Computed values

SrCu3In3 (Pmmn) | DFT-r2SCAN | C_abs/V of a small sphere in water (400–700 nm): 18 μm²/μm³ | C_abs/V of a small sphere in water (700–1350 nm): 3.4 μm²/μm³
Ca2Ag4InGa3 (P-4m2) | DFT-r2SCAN | C_abs/V of a small sphere in water (400–700 nm): 31 μm²/μm³ | C_abs/V of a small sphere in water (700–1350 nm): 3.7 μm²/μm³
Ni3RuGa4 (P4/mmm) | DFT-r2SCAN | C_abs/V of a small sphere in water (400–700 nm): 20 μm²/μm³ | C_abs/V of a small sphere in water (700–1350 nm): 6.9 μm²/μm³
Y6CuZn5 (Immm) | DFT-r2SCAN | C_abs/V of a small sphere in water (400–700 nm): 17 μm²/μm³ | C_abs/V of a small sphere in water (700–1350 nm): 7.8 μm²/μm³
Y2HfN3 (P-3m1) | DFT-r2SCAN | C_abs/V of a small sphere in water (400–700 nm): 15 μm²/μm³ | C_abs/V of a small sphere in water (700–1350 nm): 30 μm²/μm³
NdNiSb2 (P4/nmm) | DFT-r2SCAN | C_abs/V of a small sphere in water (400–700 nm): 18 μm²/μm³ | C_abs/V of a small sphere in water (700–1350 nm): 6.1 μm²/μm³
YPd4Au5 (C2/m) | DFT-r2SCAN | C_abs/V of a small sphere in water (400–700 nm): 18 μm²/μm³ | C_abs/V of a small sphere in water (700–1350 nm): 5.4 μm²/μm³
SrYMg2 (P4/mmm) | DFT-r2SCAN | C_abs/V of a small sphere in water (400–700 nm): 24 μm²/μm³ | C_abs/V of a small sphere in water (700–1350 nm): 8.6 μm²/μm³
Y3Mg3ZnGa2 (P-62m) | DFT-r2SCAN | C_abs/V of a small sphere in water (400–700 nm): 18 μm²/μm³ | C_abs/V of a small sphere in water (700–1350 nm): 4.9 μm²/μm³
LaY3B24 (Cmmm) | DFT-r2SCAN | C_abs/V of a small sphere in water (400–700 nm): 11 μm²/μm³ | C_abs/V of a small sphere in water (700–1350 nm): 25 μm²/μm³
Ba2InBiP (P21/m) | r2SCAN+rVV10 | C_abs/V of a small sphere in water (400–700 nm): 12 μm²/μm³ | C_abs/V of a small sphere in water (700–1350 nm): 4.7 μm²/μm³
Au3InSn3 (R-3) | DFT-r2SCAN | C_abs/V of a small sphere in water (400–700 nm): 12 μm²/μm³ | C_abs/V of a small sphere in water (700–1350 nm): 2.4 μm²/μm³